CsGd2CuSe3S in Cmcm by r2SCAN+rVV10 => largest local spin moment inside an integration sphere 6.96 μ_B, energy difference E_non-AM − EAM between the most stable non-altermagnetic and altermagnetic orders -3.5 meV per magnetic atom
orthorhombic Ti₅In in Cmmm by DFT-r2SCAN => largest local spin moment inside an integration sphere 1.15 μ_B
monoclinic FePtSb₄ in P2/m by DFT-r2SCAN => largest local spin moment inside an integration sphere 1.58 μ_B
orthorhombic LuCoH₃ in Cmcm by DFT-r2SCAN => largest local spin moment inside an integration sphere 0.98 μ_B